We ran r2SCAN+rVV10 on Cmcm LaRh(111) on I41/amd YVO4(110) (remark: this method failed a lab check: work of separation) and found that its ideal work of separation (W$_{sep}$) is 1.04 J/m2.
When a (110) slab of Hf$_4$CN$_3$ [P4/mmm] (thickness t = 6.8 Å) is calculated with r2SCAN, the specific surface energy is 1.7 J/m2.